Calculations on K2AgPa2Se6 (#15) with HSE yield a max abs(m) in Pa atomic spheres of 0.92 μB.